PET-OMat, harmonic, on a structure that the potential relaxed and DFT didn't gives ordered ScIn<sub>0.5</sub>Al<sub>0.5</sub> [Fm-3m] a MLIP ratio of the top to the bottom of the first phonon gap (1 if gapless) of 1.06, an E<sub>ZP</sub> (ML potential) of 31.0 meV/atom and a vibrational entropy at 298 K from a machine-learning potential of 69.0 J/(mol K). a learned potential, harmonic, on a structure that the potential relaxed and DFT didn't predicts that ZnAl<sub>3</sub>ZrN<sub>5</sub> [R3m] has a MLIP ratio of the top to the bottom of the first phonon gap (1 if gapless) of 1, an E<sub>ZP</sub> (ML potential) of 84.8 meV/atom and a vibrational entropy at 298 K from a machine-learning potential of 136 J/(mol K). PET-OMat, harmonic, on a structure that the potential relaxed and DFT didn't predicts that SrCoGe<sub>2</sub>O<sub>6</sub> [R3] has a MLIP ratio of the top to the bottom of the first phonon gap (1 if gapless) of 1, an E<sub>ZP</sub> (ML potential) of 64.7 meV/atom and a vibrational entropy at 298 K from a machine-learning potential of 194 J/(mol K). PET-OMat, harmonic (on a structure that the potential relaxed and DFT didn't) predicts that MgU<sub>2</sub>O<sub>2</sub>Te<sub>2</sub> [P-4m2] has a MLIP ratio of the top to the bottom of the first phonon gap (1 if gapless) of 1.31, an E<sub>ZP</sub> (ML potential) of 30.9 meV/atom, a vibrational entropy at 298 K from a machine-learning potential of 258.3 J/(mol K) and a MLIP harmonic C<sub>V</sub>(298 K) of 162.4 J/(mol K). a learned potential, harmonic, on a structure that the potential relaxed and DFT didn't gives Au<sub>2</sub>Sc<sub>3</sub>F<sub>15</sub> [P-1] a MLIP ratio of the top to the bottom of the first phonon gap (1 if gapless) of 1.05, an E<sub>ZP</sub> (ML potential) of 53.5 meV/atom and a vibrational entropy at 298 K from a machine-learning potential of 528 J/(mol K). a learned potential, harmonic, on a structure that the potential relaxed and DFT didn't predicts that KPb<sub>2</sub>SbTe<sub>4</sub> [C2/m] has a MLIP ratio of the top to the bottom of the first phonon gap (1 if gapless) of 1, an E<sub>ZP</sub> (ML potential) of 15.1 meV/atom and a vibrational entropy at 298 K from a machine-learning potential of 412.8 J/(mol K). a learned potential, harmonic, on a structure that the potential relaxed and DFT didn't gives HfRhSi [P-62m] a MLIP ratio of the top to the bottom of the first phonon gap (1 if gapless) of 1.07, an E<sub>ZP</sub> (ML potential) of 38.4 meV/atom and a vibrational entropy at 298 K from a machine-learning potential of 90.9 J/(mol K). a learned potential, harmonic, on a structure that the potential relaxed and DFT didn't gives PbMgGe<sub>2</sub>O<sub>6</sub> [R-3] a MLIP ratio of the top to the bottom of the first phonon gap (1 if gapless) of 1.03, an E<sub>ZP</sub> (ML potential) of 75.1 meV/atom and a vibrational entropy at 298 K from a machine-learning potential of 174 J/(mol K). PET-OMat, harmonic (on a structure that the potential relaxed and DFT didn't) gives CoGa<sub>2</sub> [P4/mmm] a MLIP ratio of the top to the bottom of the first phonon gap (1 if gapless) of 1, an E<sub>ZP</sub> (ML potential) of 30.1 meV/atom, a vibrational entropy at 298 K from a machine-learning potential of 99.9 J/(mol K) and a MLIP harmonic C<sub>V</sub>(298 K) of 70.8 J/(mol K). a learned potential, harmonic, on a structure that the potential relaxed and DFT didn't gives TiNb2Ge2 [P4/mbm] (element: Ge) a MLIP ratio of the top to the bottom of the first phonon gap (1 if gapless) of 1, an E<sub>ZP</sub> (ML potential) of 39.0 meV/atom, a vibrational entropy at 298 K from a machine-learning potential of 136.0 J/(mol K), a germanium phonon band centre from a machine-learned interatomic potential of 217 cm^-1 and a one-dimensional root-mean-square displacement of germanium at 298 K (MLIP) of 0.059 angstrom. PET-OMAD, harmonic (on a structure that the potential relaxed and DFT didn't) predicts that LiAuAs [F-43m] has a MLIP ratio of the top to the bottom of the first phonon gap (1 if gapless) of 1.37, an E<sub>ZP</sub> (ML potential) of 32.4 meV/atom, a vibrational entropy at 298 K from a machine-learning potential of 111.3 J/(mol K) and a MLIP harmonic C<sub>V</sub>(298 K) of 69.3 J/(mol K). a learned potential, harmonic, on a structure that the potential relaxed and DFT didn't gives Sr<sub>4</sub>GeW<sub>2</sub>O<sub>12</sub> [R-3] a MLIP ratio of the top to the bottom of the first phonon gap (1 if gapless) of 1.05, an E<sub>ZP</sub> (ML potential) of 64.0 meV/atom and a vibrational entropy at 298 K from a machine-learning potential of 410 J/(mol K). PET-OMat, harmonic (on a structure that the potential relaxed and DFT didn't) predicts that HgFe2NbO6 [P-1] has a MLIP ratio of the top to the bottom of the first phonon gap (1 if gapless) of 1.05, an E<sub>ZP</sub> (ML potential) of 60.5 meV/atom, a vibrational entropy at 298 K from a machine-learning potential of 229 J/(mol K) and a MLIP harmonic C<sub>V</sub>(298 K) of 198 J/(mol K). a learned potential, harmonic, on a structure that the potential relaxed and DFT didn't gives CaAl<sub>2</sub>O<sub>4</sub> [P-1] a MLIP ratio of the top to the bottom of the first phonon gap (1 if gapless) of 1, an E<sub>ZP</sub> (ML potential) of 83.0 meV/atom and a vibrational entropy at 298 K from a machine-learning potential of 111.3 J/(mol K). In the lab, CaAl2O4 (P21/c) shows a standard entropy of 114.2 J/(mol K) (298.15 K). a learned potential, harmonic, on a structure that the potential relaxed and DFT didn't gives Li<sub>3</sub>Cr<sub>2</sub>O<sub>5</sub> [P1] a MLIP ratio of the top to the bottom of the first phonon gap (1 if gapless) of 1, an E<sub>ZP</sub> (ML potential) of 76.1 meV/atom and a vibrational entropy at 298 K from a machine-learning potential of 137 J/(mol K). a learned potential, harmonic, on a structure that the potential relaxed and DFT didn't gives Gd<sub>8</sub>O<sub>5</sub>N<sub>4</sub>H<sub>2</sub> [R3m] a MLIP ratio of the top to the bottom of the first phonon gap (1 if gapless) of 1.04, an E<sub>ZP</sub> (ML potential) of 67.0 meV/atom and a vibrational entropy at 298 K from a machine-learning potential of 431 J/(mol K). a learned potential, harmonic, on a structure that the potential relaxed and DFT didn't predicts that CsVWO<sub>6</sub> [P1] has a MLIP ratio of the top to the bottom of the first phonon gap (1 if gapless) of 1.1, an E<sub>ZP</sub> (ML potential) of 69.5 meV/atom and a vibrational entropy at 298 K from a machine-learning potential of 200.7 J/(mol K). a learned potential, harmonic, on a structure that the potential relaxed and DFT didn't predicts that PdH [F-43m] has a MLIP ratio of the top to the bottom of the first phonon gap (1 if gapless) of 4.16, an E<sub>ZP</sub> (ML potential) of 102.4 meV/atom and a vibrational entropy at 298 K from a machine-learning potential of 42.0 J/(mol K). PET-OMAD, harmonic (on a structure that the potential relaxed and DFT didn't) gives RbBaAs [F-43m] (element: Ba) a MLIP ratio of the top to the bottom of the first phonon gap (1 if gapless) of 1.09, an E<sub>ZP</sub> (ML potential) of 15.0 meV/atom, a vibrational entropy at 298 K from a machine-learning potential of 153.3 J/(mol K), a MLIP harmonic C<sub>V</sub>(298 K) of 73.8 J/(mol K), a barium phonon band centre from a machine-learned interatomic potential of 60 cm^-1 and a one-dimensional root-mean-square displacement of barium at 298 K (MLIP) of 0.162 angstrom. PET-MAD, harmonic (on a structure that the potential relaxed and DFT didn't) predicts that AuICl<sub>2</sub> [P3<sub>1</sub>21] has a MLIP ratio of the top to the bottom of the first phonon gap (1 if gapless) of 1.07, an E<sub>ZP</sub> (ML potential) of 24.1 meV/atom, a vibrational entropy at 298 K from a machine-learning potential of 190.4 J/(mol K) and a MLIP harmonic C<sub>V</sub>(298 K) of 94.8 J/(mol K). PET-MAD, harmonic, on a structure that the potential relaxed and DFT didn't gives NaBa<sub>2</sub>O [I4/mcm] a MLIP ratio of the top to the bottom of the first phonon gap (1 if gapless) of 1.47, an E<sub>ZP</sub> (ML potential) of 25.3 meV/atom and a vibrational entropy at 298 K from a machine-learning potential of 169.6 J/(mol K). a learned potential, harmonic, on a structure that the potential relaxed and DFT didn't predicts that BaSb<sub>2</sub>O<sub>4</sub> [C222<sub>1</sub>] has a MLIP ratio of the top to the bottom of the first phonon gap (1 if gapless) of 1.11, an E<sub>ZP</sub> (ML potential) of 53.2 meV/atom and a vibrational entropy at 298 K from a machine-learning potential of 187.6 J/(mol K). a learned potential, harmonic, on a structure that the potential relaxed and DFT didn't predicts that Ga(NH<sub>3</sub>)H<sub>3</sub> [R3m] has a MLIP ratio of the top to the bottom of the first phonon gap (1 if gapless) of 1.62, an E<sub>ZP</sub> (ML potential) of 209.9 meV/atom and a vibrational entropy at 298 K from a machine-learning potential of 104.8 J/(mol K). a learned potential, harmonic, on a structure that the potential relaxed and DFT didn't predicts that Ba<sub>2</sub>ZnTeO<sub>6</sub> [Fm-3m] has a MLIP ratio of the top to the bottom of the first phonon gap (1 if gapless) of 1.07, an E<sub>ZP</sub> (ML potential) of 58.2 meV/atom and a vibrational entropy at 298 K from a machine-learning potential of 228 J/(mol K).